Calculated properties

NbZrN2 in P-6m2 by PBEsol -> theoretical band gap 0.00 eV
MgHgSeTe in R3m, neutral Mg vacancy (V_Mg), 28 atoms per supercell, pure elements as reference by PBEsol -> formation energy 3.41 eV